Calculated properties

r2SCAN+U predicts that TiVF₆ (space group R3̄) has a S_vib(50 K) of 12.0 J/(mol K), a S_vib(100 K) of 47.2 J/(mol K), a S_vib(200 K) of 120.8 J/(mol K), a S_vib(298 K) of 180.8 J/(mol K), a S_vib(600 K) of 305.6 J/(mol K) and a S_vib(1000 K) of 404.8 J/(mol K).
r2SCAN+U gives CaMnGeO4 (space group Pnma) a S_vib(50 K) of 7.7 J/(mol K), a S_vib(100 K) of 33.6 J/(mol K), a S_vib(200 K) of 91.7 J/(mol K), a S_vib(298 K) of 140.7 J/(mol K), a S_vib(600 K) of 246.4 J/(mol K) and a S_vib(1000 K) of 331.8 J/(mol K).
r2SCAN predicts that Rb₂CaH₄ (space group I4/mmm) has a S_vib(50 K) of 30.1 J/(mol K), a S_vib(100 K) of 69.3 J/(mol K), a S_vib(200 K) of 126.0 J/(mol K), a S_vib(298 K) of 170.1 J/(mol K), a S_vib(600 K) of 266.7 J/(mol K) and a S_vib(1000 K) of 348.6 J/(mol K).
r2SCAN predicts that EuCuSF (space group P4/nmm) has a S_vib(50 K) of 18.0 J/(mol K), a S_vib(100 K) of 50.8 J/(mol K), a S_vib(200 K) of 102.8 J/(mol K), a S_vib(298 K) of 138.8 J/(mol K), a S_vib(600 K) of 206.0 J/(mol K) and a S_vib(1000 K) of 256.4 J/(mol K).